Calculated properties

1. orthorhombic CsAgAlF6 (Pnma): r2SCAN m_e* 3.90 m_e
2. monoclinic Ag2Mg(CO3)2 (C2/m): r2SCAN m_e* 0.52 m_e
3. monoclinic Cd4GeSiO8 (P2/m), lattice fixed to that of Cd4SnSiO8: r2SCAN m_e* 0.18 m_e
4. orthorhombic Ni2AlO2(BO3) (Pbam): r²SCAN+U m_e* 9.20 m_e
5. rhombohedral BaMg2(AsO4)2 (R-3): r2SCAN m_e* 0.46 m_e
6. monoclinic Tl2HgZnCl6 (C2/m): r²SCAN+rVV10 m_e* 0.71 m_e
7. monoclinic RbAgPu2Cl8 (P2/m): r²SCAN+rVV10 m_e* 47.00 m_e
8. monoclinic MnZr2TaO8 (C2/m): r²SCAN+U m_e* 1.60 m_e
9. monoclinic C7H6O3S (P21/c): r²SCAN+rVV10 m_e* 9.10 m_e
10. C12H8CoN4O2 (P21/c): r²SCAN+rVV10 m_e* 3.80 m_e
11. rhombohedral Mg3SnSe2Te2 (R3m), +2.4% (11-20) biaxial strain, out-of-plane dimension fixed: r2SCAN m_e* 0.26 m_e
12. monoclinic C6H6NBr (P21/m): r²SCAN+rVV10 m_e* 4.20 m_e
13. CaLaAgS3 (P21/m): r2SCAN m_e* 0.52 m_e
14. monoclinic K3FeO3 (C2/m): r²SCAN+U m_e* 0.97 m_e
15. BeZn4Se5 (I-4), on the lattice of BeCd4Se5: HSE06 m_e* 0.13 m_e
16. CoTa2O6 (P42/mnm): r²SCAN+U m_e* 2.30 m_e
17. rhombohedral MgCdZnO3 (R3m): r²SCAN+rVV10 m_e* 0.23 m_e
18. MgPbBr4 (P2/m), sheet, 1 layer: r²SCAN+rVV10 m_e* 0.39 m_e
19. monoclinic Li3PaGe2Se6 (C2/m): r2SCAN m_e* 38.00 m_e
20. monoclinic Rb2UO2Se2 (C2/m): r²SCAN+rVV10 m_e* 9.50 m_e
21. monoclinic RbKNaBP2 (C2/m): r²SCAN+rVV10 m_e* 1.30 m_e
22. monoclinic RbAgPuCl5 (C2/c): r²SCAN+rVV10 m_e* 22.00 m_e
23. orthorhombic C2N2Te2 (P212121), at a pressure of 4 GPa: HSE06+D3 m_e* 1.21 m_e
24. MgMn4O8 (P-1): r²SCAN+U m_e* 1.80 m_e